Calculated properties

tetragonal Sr$_{2}$Pt$_{4}$GeSb$_{3}$ (P-4m2) by r²SCAN => Fermi-level DOS including spin-orbit effects 0.46 per eV per atom
B2 TbTl by r²SCAN => Fermi-level DOS including spin-orbit effects 0.67 per eV per atom
rhombohedral Mg-Rh-Pt-Au compound Mg$_{4}$Rh$_{2}$PtAu (R-3m) by r²SCAN => Fermi-level DOS including spin-orbit effects 0.14 per eV per atom
hexagonal SrIr$_{6}$Ge$_{3}$Si (P-6m2) by r²SCAN => Fermi-level DOS including spin-orbit effects 0.32 per eV per atom